Simulation summary

r2SCAN predicts that CsBiF6 [R-3, rhombohedral] has a mh* (ab plane) of 16 m_0 and a mh* along c of 40 m_0.

r2SCAN+rVV10 predicts that CsTlSiSe2S [C2/m, monoclinic] has a mh* along b of 0.68 m_0, a hole eff. mass (17° from a) of 3.8 m_0 and an effective hole mass along a direction tilted 17° from the normal to the a–b plane of 4.9 m_0.

r2SCAN gives 15R-SiC a mh* (ab plane) of 1.1 m_0 and a mh* along c of 1.4 m_0. When SiC (4H, P63mc) is measured, the hole mass is 0.66 m_e (in the basal plane, 298 K) and the hole mass is 1.75 m_e (along c).

r2SCAN+rVV10 gives ZrS2 [P63/mmc] a mh* (ab plane) of 1.3 m_0 and a mh* along c of 0.38 m_0.

r2SCAN predicts that NaCaAlSi2O7 [Cmm2, orthorhombic] has a mh* along c of 2.4 m_0 and a mh* along b of 24 m_0.

r2SCAN+rVV10 predicts that Tl3PmDy2Se6 [C2/m, monoclinic] has a mh* (⊥ ab plane) of 0.17 m_0, a mh* (∥ a) of 0.42 m_0 and a mh* along b of 0.42 m_0.

r2SCAN predicts that BaCu4S3 [Cmcm, orthorhombic] has a mh* (∥ a) of 0.21 m_0, a mh* along c of 1.5 m_0 and a mh* along b of 1.9 m_0.

r2SCAN+rVV10 predicts that Ba4AsNI2 [P2/m, monoclinic] has a mh* along b of 3.1 m_0, a hole eff. mass (5° from a) of 4.1 m_0 and an effective hole mass along a direction tilted 5° from the normal to the a–b plane of 11 m_0.

r2SCAN+rVV10 gives C12H30IKN6O6 [R-3, rhombohedral] a mh* (ab plane) of 6.8 m_0.

r2SCAN predicts that CuAsP [P2_1/c, monoclinic] has a mh* along b of 0.35 m_0, an effective hole mass along a direction tilted 8° from the normal to the a–b plane of 0.60 m_0 and a hole eff. mass (8° from a) of 0.92 m_0.

r2SCAN predicts that Rb3AgCr2O8 [P-3m1, trigonal] has a mh* (ab plane) of 14 m_0.

r2SCAN+rVV10 predicts that LaCeO2I2 [P4mm, tetragonal] has a mh* (ab plane) of 27 m_0.

r2SCAN+rVV10 predicts that SrIn(BF4)F2 [P1, triclinic] has a mh* (∥ a) of 1.6 m_0, a mh* (11° from b*) of 15 m_0 and a hole effective mass at 19° from the c axis of 41 m_0.

r2SCAN+rVV10 gives Cs2PtTeSe [Imm2, orthorhombic] a mh* along c of 0.80 m_0, a mh* (∥ a) of 0.97 m_0 and a mh* along b of 1.9 m_0.

r2SCAN gives TlAl(BO3)2 [R-3, rhombohedral] a mh* (ab plane) of 2.1 m_0 and a mh* along c of 14 m_0.

r2SCAN+rVV10 gives C20H26N4 [P-1, triclinic] a hole eff. mass (11° from a) of 2.7 m_0, a hole effective mass at 14° from the c axis of 7.4 m_0 and a mh* (8° from b*) of 22 m_0.

r2SCAN+rVV10 gives Ge2O3 [R-3] a mh* (ab plane) of 0.84 m_0 and a mh* along c of 0.56 m_0.

r2SCAN predicts that tetragonal GdNbO4 has a mh* (ab plane) of 2.4 m_0 and a mh* along c of 6.4 m_0.

r2SCAN gives Tb3CuSiSe7 [P6_3, hexagonal] a mh* (ab plane) of 0.76 m_0 and a mh* along c of 3.9 m_0.

r2SCAN gives complex perovskite Ca3MgNb2O9 a mh* along b of 13 m_0, a hole eff. mass (10° from a) of 17 m_0 and an effective hole mass along a direction tilted 10° from the normal to the a–b plane of 29 m_0.

r2SCAN+rVV10 gives RbIBr2 [P6_3/mmc, hexagonal] a mh* (ab plane) of 6.4 m_0 and a mh* along c of 1.5 m_0.

r2SCAN+rVV10 predicts that RbYSe2 [R-3m, rhombohedral] has a mh* (ab plane) of 0.52 m_0 and a mh* along c of 3.5 m_0.

r2SCAN predicts that CaHg2CdF8 [I-4m2] has a mh* (ab plane) of 3.6 m_0 and a mh* along c of 7.2 m_0.

r2SCAN gives Mg2CrTaN4 [P2/m] a hole eff. mass (12° from a) of 0.80 m_0, a mh* along b of 2.0 m_0 and an effective hole mass along a direction tilted 12° from the normal to the a–b plane of 2.2 m_0.

r2SCAN predicts that Sr2CmOsO6 [P2_1/c, monoclinic] has a mh* along b of 2.4 m_0, an effective hole mass along a direction tilted 11° from the normal to the a–b plane of 2.5 m_0 and a hole eff. mass (11° from a) of 3.0 m_0.

r2SCAN+rVV10 predicts that NaCa2AcS4 [P2/m, monoclinic] has an effective hole mass 12° away from the [101] direction of 0.71 m_0, an effective hole mass 11° away from the [10−1] direction of 2.0 m_0 and a mh* along b of 3.3 m_0.

r2SCAN+U predicts that MnCrGeO6 [P4_2nm, tetragonal] has a mh* (ab plane) of 7.4 m_0 and a mh* along c of 8.7 m_0.

r2SCAN+U gives K3UI2Br6 [C2/m, monoclinic] a mh* along b of 7.5 m_0, an effective hole mass 24° away from the [10−1] direction of 12 m_0 and an effective hole mass 26° away from the [101] direction of 18 m_0.

r2SCAN+rVV10 predicts that SrMgSe2 [R-3m, rhombohedral] has a mh* (ab plane) of 1.0 m_0 and a mh* along c of 0.28 m_0.

r2SCAN predicts that NaBeF3 [C2/c, monoclinic] has an effective mass of holes in the [10−1] direction of 2.8 m_0.

r2SCAN gives Bi8Ti4O21 [C2, monoclinic] a mh* along c of 2.8 m_0 and a mh* along b of 4.6 m_0.

r2SCAN predicts that Li3Y2ScS6 [C2/m, monoclinic] has a mh* (⊥ ab plane) of 0.46 m_0, a mh* along b of 2.1 m_0 and a mh* (∥ a) of 2.1 m_0.